Calculated properties

| formula | symmetry | theory | magnetic moment [μB/formula unit] |
|---|---|---|---|
| PbNbS₃ | P2 | r²SCAN | 0.00 |